compound  space group  theory  result
tetragonal K₂TeF₆  P4₂/mnm, No. 136  r²SCAN  calculated band gap Eg 4.61 eV
Imma BaAg2(011) on F-43m InP(110)  -  r2SCAN+rVV10  shortest interatomic distance across the interface 2.63 Å; interfacial dipole -2.45 eV
KAlO2  Fd-3m  r²SCAN  stiffness matrix element C11 120 GPa; stiffness matrix element C12 89.2 GPa; stiffness matrix element C44 76.8 GPa
monoclinic MgMoF₅  C2/c, No. 15  r2SCAN+U  TCW -9.5 K